First-principles data

## YBeB4 (#65)
r2SCAN meta-GGA results
net magnetic moment: 0.00 μB/formula unit

## MgRuRhSb (P4/nmm)
r2SCAN meta-GGA results
magnetic moment: 0.00 μB per formula unit

## CuSb2Se4 (#164)
DFT (PBE) results
total spin moment per formula unit: 0.00 μB

## YPd2Tl (Fm-3m)
r2SCAN meta-GGA results
total spin moment: 0.00 μB/formula unit